First-principles data

PuIn<sub>2</sub>O<sub>6</sub> (P4<sub>2</sub>/mnm) by r²SCAN+U → sizes of spin moments (with spin-orbit coupling, Pu) 2.04 μB, net spin moment (with spin-orbit coupling) 1.91 μB per formula unit